Calculated properties

| Crystal | Space group | Functional | Result |
|---|---|---|---|
| Sr2Co2O5 | Amm2 | HSE06 | unit cell volume 473.8 Å³; number of atoms in the cell 36 |
| gillespite II (FeBaSi₄O₁₀) | - | r²SCAN+U | volume of the unit cell 453.4 Å³; number of formula units Z 2 |
| Au₂BaSiS₂Se₂ | P2₁2₁2, #18 | PBEsol | volume of the unit cell (Z = 2) 398.4 Å³ |
| AlSc₃N₄ | Pmmm, #47 | LDA | volume of the unit cell 82.06 Å³; number of atoms in the cell 8 |
| Gd2MoO6 | I41/acd | r²SCAN+U | cell volume V (Z = 8) 961.9 Å³; volume per atom 13.36 Å³ |
| BaTeBr₆ | C2/m, #12 | WC | cell volume 530.7 Å³; number of atoms in the cell 16 |
| NbHf₃C₃N | Amm2, #38 | PBEsol | volume of the conventional unit cell 187.5 Å³; number of atoms in the cell 16; volume per atom 11.72 Å³ |
| LiNa₃O₂ | P4̄m2, #115 | r²SCAN | unit-cell volume 74.90 Å³; number of atoms in the cell 6; volume per atom 12.48 Å³ |
| BaPdTe | P63mc | PBE | conventional cell volume 192.7 Å³; number of atoms in the cell 6; volume per atom 32.12 Å³ |
| Au₂Zr | I4/mmm, #139 | PBEsol | volume of the conventional unit cell 109.5 Å³; number of atoms in the cell 6; volume per atom 18.25 Å³ |
| MnCd₂PbCl₈ | P2/m, #10 | r²SCAN+U+rVV10 | conventional cell volume (Z = 1) 305.2 Å³ |
| AlCoVB₆ | Pbam, #55 | r²SCAN | cell volume 290.5 Å³; number of atoms in the cell 36; volume per atom 8.070 Å³ |
| MnCrV₄ | P4/mmm, #123 | MACE-MPA-0 (machine-learned potential) | cell volume V 75.22 Å³; number of formula units Z 1 |
| Nb₃CN₂ | I4/mmm, #139 | r²SCAN | unit cell volume (12 atoms) 131.6 Å³; volume per atom 10.97 Å³ |
| ZnBaBr₄ | I4₁/amd, #141 | r²SCAN+rVV10 | volume of the conventional unit cell (Z = 4) 876.5 Å³ |
| CdClI | P1̄, #2 | PBEsol+D3 | unit-cell volume (Z = 2) 166.3 Å³; volume per atom 27.71 Å³ |